Computed values

r2SCAN+rVV10 run on film of TiO(20-1) [C2/m] on CuAl(001) [C2/m], lattice match 2 finished: work of separation (WoS) = 2.57 J m⁻², minimum distance across the interface d_min = 2.08 angstrom, contact potential Vc = -1.55 eV
r2SCAN+rVV10 run on film of Na(110) [Im-3m] on Mo3Ga(100) [Pm-3n] finished: work of separation (WoS) = 1.66 J m⁻², minimum distance across the interface d_min = 3.11 angstrom, contact potential Vc = -1.81 eV